Simulation summary

According to r2SCAN meta-GGA, orthorhombic La₃SbSe₂ in Immm, orthorhombic has a unit-cell volume of 369.1 Å³ and a number of formula units Z of 2. At the rev-vdW-DF2 level, orthorhombic S₈Ta₂VW in Imm2, orthorhombic shows a unit-cell volume (24 atoms) of 444.4 Å³. According to PET-OMat-S (machine-learned potential), orthorhombic CuO₃Sr₂ in Immm, orthorhombic has a unit-cell volume (Z = 2) of 178.6 Å³. According to PET-OMat-S (machine-learned potential), tetragonal ErGdO₈V₂ in I4̄m2, tetragonal has a unit-cell volume of 332.2 Å³, a number of formula units Z of 2 and a volume per atom of 13.84 Å³. According to HSE06 hybrid DFT, trigonal MnO₆PbTe in P312, trigonal (remark: not the ground state) has a unit-cell volume (9 atoms) of 122.6 Å³ and a volume per atom of 13.62 Å³. According to HSE06 hybrid DFT, orthorhombic Cs₂Sb in Pnma, orthorhombic has a unit-cell volume of 1198 Å³, a number of formula units Z of 8 and a volume per atom of 49.93 Å³. According to r2SCAN meta-GGA, hexagonal Al₃CoGe₂Zr₃ in P6̄2m, hexagonal has a unit-cell volume of 152.2 Å³ and a number of formula units Z of 1. At the DFT-LDA level, cubic BiK₃ in Fm3̄m, cubic shows a unit-cell volume of 572.2 Å³ and a number of atoms in the cell of 16.